Computed values

Task: estimate the PBEsol result for HgMgSeTe in P4/mmm.
Answer: cell volume 97.68 Å³ and number of atoms in the cell 4

Q: What does SevenNet-0 (machine-learned potential) give for MgZnF₄ in Cmmm?
A: The cell volume is 141.3 Å³, the number of formula units Z is 2 and the volume per atom is 11.78 Å³.

Q: What does rev-vdW-DF2 give for AlBNAs in P3m1?
A: The cell volume is 55.87 Å³ and the number of formula units Z is 1.

Task: estimate the PBE result for SnSiO4 in P21.
Answer: cell volume 201.0 Å³ and number of formula units Z 2